DFT results

Rh2PdZn3 (P4/mmm, #123) | PET-MAD-S 1.6 (machine-learned potential) | volume of the unit cell 80.95 Å³ | number of formula units Z 1 | volume per atom 13.49 Å³
HfGeO4 (hafnium germanate) (I41/a, #88) | MS2 | volume of the unit cell 246.2 Å³ | number of formula units Z 4